First-principles data

* MgNb4Rh5 (No. 123): DFT-r2SCAN permittivity at 633 nm (ε1) -1.7, permittivity at 633 nm (ε2) 34
* hexagonal LaZn5 (10-10)/orthorhombic ZrSi (111) stack: r2SCAN+rVV10 work of separation 2.30 J/m², shortest distance across 2.32 Å, contact potential -0.19 eV